r²SCAN gives Ba2Au4Ge3Bi (space group P-4m2) an imaginary part of the interband dielectric function at 0.5 eV of 70, an imaginary part of the interband dielectric function at 0.75 eV of 34, an imaginary part of the interband dielectric function at 1 eV of 24, an imaginary part of the interband dielectric function at 1.25 eV of 19, an imaginary part of the interband dielectric function at 1.5 eV of 16 and an imaginary part of the interband dielectric function at 2 eV of 11. r²SCAN gives P in place of Ge at the interface of Al(001) on Ge(001) (1.55×10¹⁴ per cm²) (remark: an idealized interface; this method failed its lab check) a ΔE vs. main interface site (Ge site, Ge interior) of 0.89 eV, an energy at the substitutional site in the sixth Ge atomic layer relative to the main interface site of 0.71 eV, a dopant energy on the Ge lattice site in the third Ge atomic layer from the interface, relative to the primary interface site of 0.39 eV, an energy difference ΔE (substitutional site in the 2nd Ge atomic plane minus main interfacial site) of 0.25 eV, an energy of the substitutional solute in the first atomic layer on the Ge side, relative to the primary interface site of 0.00 eV and an energy of the substitutional solute in the first atomic layer on the Al side, relative to the primary interface site of 0.20 eV. r²SCAN predicts that ordered Hf₀.₅Ti₀.₅N (space group P4/mmm) has an elastic shear modulus of 181 GPa and an elastic modulus of 448 GPa. r²SCAN predicts that ordered ScTe₀.₅S₀.₅ (space group R3m) has a ΔHf of -1.72 eV per atom.